DFT results

r2SCAN run on Y12Co6Zn in Im-3 finished: crystal density = 5.42 g/cc
r2SCAN with HSE06 band edges run on GaTa in contact with a-HfO2 (remark: a learned potential made the glass; doubtful) finished: φ_Bp = 4.003 eV
r2SCAN run on HgCu2SiSe2S2(100) surface in C2, no. 5 (remark: may be polar) finished: surface energy per unit area = 0.70 J m⁻²
PET-OMat-S (machine-learned potential) run on Al3CuIr2Ru2 in R-3m, no. 166 finished: mean atomic volume = 13.5 Å^3/atom
r2SCAN run on Zr4C3O in Cmmm, no. 65, fluorine at the oxygen position, substitution level 1/4 finished: unit-cell parameter a = 6.664 Å, unit-cell edge length b = 9.373 Å, lattice parameter c = 3.314 Å, average distance from the dopant site to its 6 nearest neighbors = 2.479 Å, per-atom volume change ΔV/V_0 = 0.813 %
HSE06 with spin–orbit coupling run on ZrCu2TeS2 in C2/m, no. 12 finished: Seebeck coefficient along the most conductive principal axis at 300 K without doping = 547 μV/K, Seebeck coefficient along the most conductive principal axis at 600 K without doping = 304 μV/K, Seebeck coefficient along the most conductive principal axis at 900 K without doping = 220 μV/K, Seebeck coefficient α without doping (second most conductive axis, T = 300 K) = 799 μV/K, Seebeck coefficient α without doping (second most conductive axis, T = 600 K) = 473 μV/K, Seebeck coefficient α without doping (second most conductive axis, T = 900 K) = 366 μV/K
LDA run on tin monosulfide in P4/nmm, no. 129, initial space group Cmce (remark: doubtful: it includes the strain energy of another functional's geometry) finished: total energy with respect to the P4/nmm structure = -0.84 meV atom⁻¹
r2SCAN+rVV10 run on Im-3m W(110) on Fm-3m TiC(100) finished: work of separation = 4.49 J m⁻², shortest interfacial contact distance = 2.13 Å, contact potential across the interface = 0.388 eV
r2SCAN run on Sn5Fe4ZnCu10S20 in I-42m, no. 121 finished: E_above_hull = 17 meV atom⁻¹, crystal binding energy relative to isolated atoms = 3.86 eV per atom, crystal density = 4.54 g/cc, formation energy per atom including spin-orbit coupling = -0.493 eV per atom
HSE06 run on Ca3Cr2O7 in Cmc21 finished: calculated energy band gap = 2.41 eV
SevenNet-l3i5 (machine-learned potential) run on Ca2AsH in P4/nmm, no. 129 finished: elastic modulus C44 = 14.69 GPa, Poisson's ratio (Voigt–Reuss–Hill average) = 0.277, polycrystalline longitudinal elastic wave velocity v_l = 4.829 km/s, shear sound speed (polycrystalline) = 2.682 km/s, elastic Debye temperature θ_D = 323.9 K
r2SCAN+rVV10 run on AcAsSe in P4/nmm finished: crystal binding energy relative to isolated atoms = 4.92 eV per atom, crystal density = 7.66 g/cc, formation energy per atom including spin-orbit coupling = -1.723 eV per atom
r2SCAN+U run on PuScRbBr6 in P-31c, no. 163 finished: E_above_hull = 5 meV atom⁻¹, crystal density = 4.05 g/cc
HSE06 run on Ag2SrGeS4 in I222, no. 23, keeping the BaAg2GeS4 lattice finished: calculated minimum direct band gap = 1.796 eV
r2SCAN run on 3C-SiC in F-43m, N on C's site next to P on Si's site finished: metastable (+/2+) thermodynamic transition level above the valence band edge = 1.56 eV, metastable (0/+) thermodynamic transition level above the valence band edge = 1.50 eV
PBEsol run on CdCN2 in R-3m finished: median optical excitation energy = 6.619 eV